LDA gives MgZnO2 (space group P4/mmm) a volume of the conventional unit cell of 36.95 Å³, a number of atoms in the cell of 4 and a volume per atom of 9.237 Å³.
PBEsol predicts that FeMnV6Zr (space group Cm) has a volume of the conventional unit cell of 235.5 Å³ and a number of formula units Z of 2.
r2SCAN gives Ba3Mn4Ni2P6 (space group Fmmm) a volume of the conventional unit cell (60 atoms) of 1197 Å³.
PBE+U predicts that Al6Fe6Eu (space group Immm) has a volume of the conventional unit cell (26 atoms) of 374.4 Å³.
r2SCAN predicts that FrAlTe2 (space group P63/mmc) has a volume of the conventional unit cell of 277.1 Å³, a number of atoms in the cell of 8 and a volume per atom of 34.64 Å³.
r2SCAN predicts that Al (space group P63/mmc) has a volume of the conventional unit cell (12 atoms) of 191.3 Å³.
PET-MAD-S 1.6 (machine-learned potential) predicts that Si3C (space group P3m1) has a volume of the conventional unit cell (12 atoms) of 175.2 Å³ and a volume per atom of 14.60 Å³.
CHGNet 0.3.0 (machine-learned potential) gives NbAs (space group I41md) a volume of the conventional unit cell of 142.9 Å³, a number of atoms in the cell of 8 and a volume per atom of 17.87 Å³.